1. Tl3PbBr5 (space group P212121): r2SCAN+rVV10 shifted to the HSE06 gap onset of direct absorption at 1 per μm 3.75 eV, calculated onset above band gap 0.06 eV, onset of direct absorption at 10 per μm 3.97 eV, direct absorption at 589 nm 0.00 per μm, efficiency of an ideal solar cell 0.5 μm thick by direct absorption 0.4 %
2. RaNi3V2O8(OH)2 (space group No. 166): r2SCAN+U shifted to the HSE06 gap refractive index at long wavelengths 2.01, electronic permittivity 4.03, refractive index at 589 nm 2.06, birefringence at long wavelengths 0.046, birefringence at 589 nm 0.043, Abbe number 25
3. Ta4MoSSe9 (space group No. 160), +1.2% isotropic strain within the (0001) plane: r2SCAN+rVV10 strain normal to the (0001) plane -0.463 %
4. KCu(CO3)F (space group No. 26): r2SCAN (remark: without LO-TO splitting) highest zone-center phonon frequency 1568 cm-1
5. MgCd4Te5 (space group I-4m2), N on Te's site, site 4f at 0 0.5 0.05, in the growth that favours it most: r2SCAN+rVV10 with HSE06 band edges formation energy with Fermi level at valence band top (charge +1) 3.36 eV, formation energy with Fermi level at valence band top (charge 0) 2.99 eV, formation energy with Fermi level at valence band top (charge -1) 3.06 eV
6. tantalum niobium oxide Ta2NbO6 (space group No. 136): r2SCAN volume 12 Å³/atom
7. Sr2PbHfSi2O10 (space group No. 2): r2SCAN formation energy -2.9 eV/atom
8. SrMgCu2Ga2 (space group P-3m1): r2SCAN elastic constant (C11) 144 GPa, elastic constant (C12) 43.8 GPa, elastic constant (C13) 22.2 GPa, elastic constant (C33) 114 GPa, elastic constant (C44) 28.8 GPa, elastic constant (C14) 7.1 GPa